Formula & Space group & Case & Theory & Result \\
\hline
As$_5$GeSc$_8$ & I$\bar{4}$, tetragonal & - & r2SCAN meta-GGA & average atomic basin volume of scandium from Bader analysis 12.0 Å^3; average atomic basin volume of germanium from Bader analysis 30.4 Å^3; average atomic basin volume of arsenic from Bader analysis 29.8 Å^3 \\
As$_3$Ge$_2$Si & C2/m, monoclinic & - & r2SCAN+rVV10 & G 24.2 GPa; Young modulus 58.4 GPa; Poisson's ratio σ 0.21; crystallographic density D$_x$ 4.71 g cm⁻³; bulk modulus B 22.1 GPa; Ranganathan–Ostoja-Starzewski anisotropy index 4.6 \\
AuLi$_2$ & Fm$\bar{3}$m, cubic & - & DFT (PBEsol) & bulk modulus B 31 GPa \\
K8PaO6 & R-3 & - & r2SCAN+rVV10 & electric field gradient (EFG) V$_{zz}$ at oxygen nuclei 0.65 ×10²¹ V/m²; EFG asymmetry parameter η at the O site 0.10; O NQCC (absolute value) 0.403 MHz; O NQR frequency ν$_{NQR}$ (highest line) 0.121 MHz \\
hcp Ag & P63/mmc & +2% biaxial strain in the (11-20) plane, other dimensions held & r2SCAN meta-GGA & lowest optical phonon frequency at Γ (imaginary shown as negative) 54.94 cm⁻¹ \\
orthorhombic Br$_3$CsPb (3 0 1) surface & Pnma, orthorhombic & - & r2SCAN+rVV10 & γ$_{surf}$ 0.24 J m⁻² \\
Ba$_2$PaRbS$_5$ & Immm, orthorhombic & - & r2SCAN + SOC & valence-band spin splitting Δ$_v$ 0.00 meV; valence-band spin-splitting coefficient α 0.00 eV Å; energy separation of the spin-split conduction bands 0.00 meV; SOC-induced spin-splitting parameter α (conduction band) 0.00 eV Å \\
MgS$_6$Sr$_5$ & C2/m, monoclinic & [010] axis strained uniaxially by -2.4% & DFT (PBEsol) & strain-induced change in total energy 3.592 meV atom⁻¹; uniaxial stress σ (positive in tension) -1.917 GPa \\